First-principles data

Mg₃NF₃ (100) [Pm3̄m], outermost layer MgF₂, subsurface Mg₂NF, from the bulk band edges by HSE06 hybrid DFT → surface ionization energy 5.2 eV